Calculated properties

r²SCAN+U run on FeAlO3 (space group R3c) finished: largest atomic moment = 3.92 μB, magnetisation = 0.00 T, lead of parallel spins over the best other order = -138 meV per magnetic atom; vs lab value: FeAlO3 (orthorhombic, Pna21): saturation moment per atom 0.08 μB (powder, approximate, spontaneous magnetization per Fe)
DFT-r2SCAN run on Mn4Ni7Cu2Ge3 (space group Cm) finished: largest atomic moment = 3.65 μB, magnetisation = 1.10 T, size of the spin polarisation at Fermi level = 4 %, lead of parallel spins over the best other order = 31.6 meV per magnetic atom